Computed values

[DFT (PBEsol)] epsilon-Ti2N [P42/mnm], -1% biaxial strain in the (110) plane (remark: without LO-TO splitting): top zone-centre optical mode = 681 cm^-1